HSE06 gives Ga4PAsSb2 (space group Pmm2) a heat of formation of -0.31 eV atom⁻¹.

r2SCAN gives Fe<sub>2</sub>Co<sub>3</sub>Ga (space group P-62m, no. 189) a maximum local moment m<sub>max</sub> of 2.82 μ_B, a magnetic polarization J of 1.73 T, an absolute DOS spin polarization at E<sub>F</sub> of 52 % and a FM stabilisation energy against the most favourable competing order of 126 meV per magnetic atom.